DFT results

V2W6Al (space group C2/m) | r²SCAN | plasma frequency 3.22 eV | rms Fermi velocity 3.02 ×10⁵ m/s | resistivity times mean free path 15.4 ×10⁻¹⁶ Ω m² | lowest plasma frequency 2.87 eV | highest plasma frequency 3.39 eV | resistivity times mean free path along best axis 13.3 ×10⁻¹⁶ Ω m²
BeB$_2$C$_2$ (space group Pmmn, orthorhombic) | r²SCAN | vibrational free energy (50 K) 136 meV/atom | vibrational free energy (100 K) 136 meV/atom | vibrational free energy (200 K) 135 meV/atom | vibrational free energy (298 K) 130 meV/atom | vibrational free energy (600 K) 93 meV/atom | vibrational free energy (1000 K) -1 meV/atom
manganese monoselenide (space group Amm2, orthorhombic) | r²SCAN | energy above hull 114 meV/atom | cohesive energy 3.71 eV/atom | density 4.67 g/cm³; vs measured: MnSe (Fm-3m): density = 5.55 g/cm³ (288 K); MnSe (α, Fm-3m): cohesive energy = 697.9 kJ/mol (0 K, mass spectrometry)
BaPd$_2$In$_2$ intermetallic (space group I4/mmm, tetragonal) | r²SCAN | volume 25 Å³/atom
VRhNiZn intermetallic (space group P4mm, tetragonal), (110) facet, 3.8 Å slab | r²SCAN | surface energy 2.2 J/m2
Cu$_3$Ag$_3$Al$_2$ intermetallic (space group P$\bar{6}$2m, hexagonal) | PBEsol | lowest optical phonon at the zone centre (negative if imaginary) 52.34 cm⁻¹ | resistivity from phonons at 300 K (in the basal plane) 9.017 μΩ cm | resistivity from phonons at 300 K (along c) 6.484 μΩ cm | electron-phonon coupling constant λ 0.215 | electrons' mean free path at 300 K 20.32 nm
Cr2CuAgSbS6 (space group C2) | r²SCAN | mean distance from Ag to its 2 nearest neighbours 2.307 Å | mean distance from Cu to its 2 nearest neighbours 2.156 Å
ReMo$_3$Se$_4$Te$_4$ (space group Pm, monoclinic), uniaxial [010] strain of +1%, laterally clamped | r²SCAN+rVV10 | density of states within about 0.4 eV of the Fermi level 0.295 states/eV per atom | energy relative to the unstrained cell 0.982 meV/atom | uniaxial stress, positive in tension 1.270 GPa
PuMgRuRh (space group F-43m) | r²SCAN | reflectance (450 nm) 49 % | reflectance (550 nm) 54 % | reflectance (633 nm) 54 % | reflectance (650 nm) 55 %
B-niobia (space group C2/c, monoclinic), hole transport | r²SCAN + SOC | Seebeck coefficient at 600 K (doping 1e+18 per cm³) 754 μV/K | Seebeck coefficient at 600 K (doping 1e+19 per cm³) 555 μV/K | Seebeck coefficient at 600 K (doping 1e+20 per cm³) 358 μV/K | Seebeck coefficient at 600 K (doping 1e+21 per cm³) 168 μV/K
K$_3$NiCO$_7$P (space group Pmmn, orthorhombic) | r²SCAN+U | mean Bader basin volume (K) 18.3 Å³ | mean Bader basin volume (Ni) 9.1 Å³ | mean Bader basin volume (C) 3.3 Å³ | mean Bader basin volume (P) 2.8 Å³ | mean Bader basin volume (O) 15.2 Å³
LiCa$_2$C$_3$H (space group P4/mbm, tetragonal), hole transport | r²SCAN + SOC | Seebeck coefficient at 900 K (doping 1e+18 per cm³) 558 μV/K | Seebeck coefficient at 900 K (doping 1e+19 per cm³) 362 μV/K | Seebeck coefficient at 900 K (doping 1e+20 per cm³) 186 μV/K | Seebeck coefficient at 900 K (doping 1e+21 per cm³) 105 μV/K